Cd2TiSe2S2 (space group Fmm2) by DFT-PBEsol → frequency of the lowest Γ-point optical mode (negative values denote imaginary frequencies) 40.43 1/cm, direction-averaged optical dielectric constant 7.370, orientationally averaged refractive index in the long-wavelength limit 2.715
BaPt2Sb2 (space group C2/m, No. 12), (001) facet, top layer half a layer of Ba, then Sb and, on the other side, top layer half a layer of Ba, then Pt by DFT (r2SCAN) → mean surface energy γ 0.87 J/m^2, average isotropic surface stress (positive = tensile) -0.6 N/m
Ge3LaV (space group P63/mmc, No. 194), (10-10) facet by DFT-PBEsol → work function Φ 3.91 eV
Nb2S (space group P4/nmm), +2% uniaxial strain along [110] by rVV10 → frequency of the lowest Γ-point optical mode (negative values denote imaginary frequencies) 60.56 1/cm